Simulation summary

compound, symmetry, system, functional, remark, magnetic moment [μB/atom], expt.
SnPdGe, Pmn21, -, r2SCAN, -, 0.00, -
MgMnZn2N, P4/mmm, on the lattice of MgMnNi2N, PBEsol, -, 0.32, -
Ga2Ni3Ge, Pmma, -, r2SCAN, -, 0.00, -
VAl2MnSe5, P3m1, -, r2SCAN, -, 0.00, -
TaBiK2O6, Fm-3m, -, HSE06, -, 0.00, -
RbFeCl3·2H2O, Pcca, -, r2SCAN+U, -, 0.00, -
Sc3CuO6, Ia-3, -, r2SCAN, -, 0.00, -
Pt2PdF9, C2, -, r2SCAN, -, 0.00, -
VBiCl6, R-3, +2% uniaxial deformation along [0001], HSE06, -, 0.25, -
MoAmSr2O6, P21/c, -, r2SCAN+U, -, 0.70, -
elpasolite FeKCs2F6, -, -, r2SCAN+U, -, 0.50, -
Rh3Cr(1 0 0), I4/mmm, slab thickness = 5.6 Å, PBEsol, -, 0.50, -
Na4Cr3UO14, P-1, -, r2SCAN+rVV10, -, 0.00, -
Ti5H6, Immm, -, r2SCAN, -, 0.01, -
Heusler GaCo2Ti, -, -, r2SCAN+SOC, -, 0.26, saturation moment per atom 0.188 μB (L2_1)
TiHf3Sr4O12, P-1, -, PBE0, -, 0.00, -
GaCo2Pr2C, Immm, -, r2SCAN, 4f moments left out, 0.00, -
Fe2CoNi3, P2/m, -, PBEsol, -, 1.47, -
Co2Y2SiC, Immm, -, r2SCAN, -, 0.00, -
MoSr2K3O6, C2/m, -, r2SCAN+U, -, 0.00, -
NiPtFe3Ti, Pm, in the unit cell of MnFe3PtNi, PBEsol, -, 0.92, -
PuScBr4, P-1, -, r2SCAN+rVV10, -, 0.00, -
CoTa4Si, Cmmm, -, r2SCAN, -, 0.00, -
La2NiSi, R3m, -, r2SCAN, -, 0.01, -